Calculated properties

r²SCAN+rVV10 run on Co3Ni2Si5 (#123) finished: volume of the conventional unit cell = 106.0 Å³, number of atoms in the cell = 10
r2SCAN run on Sb2(PO4)3 (R-3) finished: volume of the conventional unit cell (hexagonal axes, 102 atoms) = 1383 Å³, volume per atom = 13.56 Å³
RPBE run on pyrope (Mg3Al2Si3O12) finished: volume of the conventional unit cell = 1590 Å³, number of formula units Z = 8, volume per atom = 9.940 Å³
PBE run on GaSb3SeTe5 (#6) finished: volume of the conventional unit cell (Z = 1) = 321.6 Å³
r²SCAN+rVV10 run on MnAg2SnTe4 (I-42m) finished: volume of the conventional unit cell = 517.7 Å³, number of formula units Z = 2
PET-OMat-S (machine-learned potential) run on Al5InP3As3 (#8) finished: volume of the conventional unit cell = 552.9 Å³, number of atoms in the cell = 24
LDA run on hafnium ditelluride (HfTe2) (#164) finished: volume of the conventional unit cell = 82.62 Å³, number of atoms in the cell = 3
HSE06 run on thortveitite-type zinc pyrophosphate finished: volume of the conventional unit cell (22 atoms) = 239.1 Å³, volume per atom = 10.87 Å³
PBEsol run on CsRbHCl (#160) finished: volume of the conventional unit cell (hexagonal axes) = 401.0 Å³, number of atoms in the cell = 12
rev-vdW-DF2 run on NbTeS (P2/m) finished: volume of the conventional unit cell (6 atoms) = 139.7 Å³, volume per atom = 23.29 Å³
r2SCAN run on Ti2Ni6B (#225) finished: volume of the conventional unit cell (36 atoms) = 400.6 Å³
PBEsol run on vacancy-ordered double perovskite cesium hafnium iodide finished: volume of the conventional unit cell (36 atoms) = 1531 Å³
r2SCAN run on AgBa2WO6 (#12) finished: volume of the conventional unit cell (40 atoms) = 589.2 Å³, volume per atom = 14.73 Å³
r2SCAN run on Sr2Pd3PtIn4 (P-4m2) finished: volume of the conventional unit cell = 235.1 Å³, number of formula units Z = 1
HSE06 run on InNbO3 (#99) finished: volume of the conventional unit cell (Z = 1) = 82.84 Å³
r2SCAN run on RuPdP (#129) finished: volume of the conventional unit cell (6 atoms) = 87.84 Å³